Simulation summary

Q: What does r²SCAN+rVV10 give for trigonal MgGe2HfO5 (space group #156)?
A: The volume of the conventional unit cell is 135.0 Å³, the number of formula units Z is 1 and the volume per atom is 15.01 Å³.